Calculated properties

AlGaO<sub>2</sub>S<sub>2</sub>Zn (C2) by r²SCAN+D3(BJ) → average ε<sub>∞</sub> 4.267, direction-averaged n(0) 2.066